## Rh<sub>4</sub>SbSn<sub>3</sub> (space group No. 6)
DFT-r2SCAN results
interband ε2 (0.5 eV): 15
interband ε2 (0.75 eV): 13
interband ε2 (1 eV): 18
interband ε2 (1.25 eV): 28
interband ε2 (1.5 eV): 23
interband ε2 (2 eV): 19

## Mg<sub>5</sub>Pd<sub>6</sub>Sn (space group No. 65)
DFT-r2SCAN results
interband ε2 (0.5 eV): 84
interband ε2 (0.75 eV): 37
interband ε2 (1 eV): 16
interband ε2 (1.25 eV): 8.9
interband ε2 (1.5 eV): 5.8
interband ε2 (2 eV): 5.7

## Au<sub>3</sub>Cu<sub>2</sub>Zn<sub>4</sub> (space group No. 12)
DFT-r2SCAN results
interband ε2 (0.5 eV): 73
interband ε2 (0.75 eV): 50
interband ε2 (1 eV): 32
interband ε2 (1.25 eV): 18
interband ε2 (1.5 eV): 11
interband ε2 (2 eV): 11

## Ga<sub>3</sub>Ni<sub>2</sub>RhZr<sub>3</sub> (space group No. 189)
DFT-r2SCAN results
interband ε2 (0.5 eV): 48
interband ε2 (0.75 eV): 29
interband ε2 (1 eV): 15
interband ε2 (1.25 eV): 18
interband ε2 (1.5 eV): 23
interband ε2 (2 eV): 23

## CuY<sub>3</sub>Zn<sub>2</sub> (space group No. 65)
DFT-r2SCAN results
interband ε2 (3 eV): 11
interband ε2 (5 eV): 5.6

## LuBe13 (space group Fm-3c)
DFT-r2SCAN results
interband ε2 (0.5 eV): 57
interband ε2 (0.75 eV): 19
interband ε2 (1 eV): 13
interband ε2 (1.25 eV): 15
interband ε2 (1.5 eV): 14
interband ε2 (2 eV): 18

## Ba<sub>2</sub>CdLi<sub>2</sub> (space group No. 71)
DFT-r2SCAN results
interband ε2 (3 eV): 4.9
interband ε2 (5 eV): 1.7

## Pd<sub>8</sub>SeZn<sub>2</sub> (space group No. 71)
DFT-r2SCAN results
interband ε2 (0.5 eV): 63
interband ε2 (0.75 eV): 43
interband ε2 (1 eV): 38
interband ε2 (1.25 eV): 30
interband ε2 (1.5 eV): 28
interband ε2 (2 eV): 22